HfO2(100) [Pca2_1] grown on AlF3(01-12) [R-3c] by r²SCAN+rVV10 => ideal work of separation (W_sep) 1.83 J m⁻², shortest interfacial contact distance 1.83 Å, interface dipole Δ -1.59 eV
Li3DySb2 (#164), p-type transport by hybrid DFT (HSE06) => maximum S²σ/τ at 600 K for abs(S) ≥ 100 μV/K 9.1 ×10¹⁰ W/(m K² s), maximum S²σ/τ at 900 K for abs(S) ≥ 100 μV/K 20 ×10¹⁰ W/(m K² s)
iseite (Mn2Mo3O8) by r²SCAN+U => avg. Bader charge (Mn) 1.56 e, avg. Bader charge (Mo) 2.15 e, avg. Bader charge (O) -1.20 e
amorphous Ta2O5, interstitial Au, mean over sites by hybrid DFT (HSE06) (remark: this method missed its lab check; a learned potential made the glass) => E_t − E_V, vertical transition 0 → +1 2.21 eV, E_c − E_vert(0→+1) 2.68 eV, E_t − E_V, vertical transition 0 → -1 4.45 eV, E_c − E_vert(0→-1) 0.43 eV, E_t − E_V, vertical transition -1 → 0 1.90 eV, E_c − E_vert(-1→0) 2.98 eV
interface of InAsSb (Sb fraction 0.875) with InSb, pseudomorphic on InAs0.125Sb0.875(110) by HSE06+SOC (remark: a layer has next to no gap) => conduction band offset E_c(InSb) − E_c(InAs0.125Sb0.875) 0.219 eV, valence band offset E_v(InAs0.125Sb0.875) − E_v(InSb) -0.090 eV, calculated band gap E_g of InAs0.125Sb0.875 -0.019 eV, calculated band gap E_g of InSb 0.110 eV
IrZn (#12) by DFT (r2SCAN) => formation energy -0.24 eV atom⁻¹
MgPbSeS (I41md) by DFT (r2SCAN) => mass density 5.913 g/cm3, mean nearest-neighbour distance 2.658 Å, lattice parameter a 5.854 Å, lattice constant c 11.23 Å, mean distance between the lead site and the 6 closest atoms 2.966 Å
Rb2SrMn4P4 (I4/mmm) by r²SCAN+rVV10 => formation energy -0.80 eV atom⁻¹
HfGeSe (P4/nmm) by r²SCAN+SOC (remark: The undoped crystal's own electrons and holes change the coefficient by 10 μV/K or more up to 10²⁰ per cm³ at 300 K, up to 10²¹ at 600 K and up to 10²¹ at 900 K, and the second set's often at heavier doping and lower temperature too. Those values hang on the overlap, and on giving electrons and holes the same relaxation time. r2SCAN can close a real gap. HSE06 gives these bands no gap) => thermoelectric power of the undoped crystal at 600 K with density-of-states scattering 29 μV/K, thermoelectric power of the undoped crystal at 900 K with density-of-states scattering 44 μV/K
Fe2P2O7 (#14) by r²SCAN+U => formation energy -2.23 eV atom⁻¹
CaMgPt2 (Pmmm) by DFT (r2SCAN) => avg. Bader vol. (Ca) 12.3 Å³, avg. Bader vol. (Mg) 5.3 Å³, avg. Bader vol. (Pt) 27.3 Å³
Hf3Ge (P42/n), (120) surface by DFT (r2SCAN) => specific surface energy 1.93 J m⁻²
Sc2MgPt3 (#123) by DFT (r2SCAN) => DOS at E_F 0.43 per eV per atom
orthorhombic YCoO3 by r²SCAN+rVV10 => bulk modulus B_0 226 GPa
Ti3Ir2Zn2 (#65) by DFT (r2SCAN) => bulk modulus B_0 170 GPa
BaLiBSe3 (C2/m), at 6 GPa by DD-RSH-CAM => calculated bandgap 2.20 eV
Dy3CuGeS7 (#173), temp. 300 K by DFT (r2SCAN) => force from third-order IFCs as % of that from second-order IFCs at classical thermal displacements 17, percent of heat-carrying phonon scattering due to four-phonon processes 10, percent of lattice heat conduction due to interband phonon tunneling 10
C10H4O9Sr2 (#15) by r²SCAN+rVV10 => Pugh ratio (K/G) 2.55, longitudinal speed of sound 5.64 km s⁻¹, transverse sound velocity 2.86 km s⁻¹, mean sound speed 3.21 km s⁻¹, characteristic Debye temperature Θ 436 K, glass limit of κ_lat 1.3 W m⁻¹ K⁻¹
Y8Sn3AsTe4 (R-3m) by r²SCAN+rVV10 => C11 112 GPa, C12 32.4 GPa, C13 43.1 GPa, C33 98.5 GPa, C44 52.5 GPa, C14 -18.1 GPa
Li3Cr2PuS6 (#12) by DFT (r2SCAN) => E above hull 42 meV atom⁻¹, cohesive energy of the solid 4.19 eV atom⁻¹, mass density 4.42 g/cm3, formation enthalpy with spin-orbit coupling -1.458 eV atom⁻¹
Tl2SiSe3 (#2), p-type transport by r²SCAN+SOC => peak thermoelectric power factor per relaxation time at 300 K 11 ×10¹⁰ W/(m K² s), peak thermoelectric power factor per relaxation time at 600 K 28 ×10¹⁰ W/(m K² s), peak thermoelectric power factor per relaxation time at 900 K 39 ×10¹⁰ W/(m K² s)
La4N2S2Se (#12) by DFT (r2SCAN) => effective mass of electrons 1.01 m_e
AuIn2 (Fm-3m) by DFT (r2SCAN) => avg. Bader charge (Au) -1.12 e, avg. Bader charge (In) 0.56 e
CN (Pnnm), Se substituting for N, 1 in 32 by DFT (r2SCAN) => net spin magnetisation per cell 1 μ_B, largest atomic spin magnetic moment 0.343 μ_B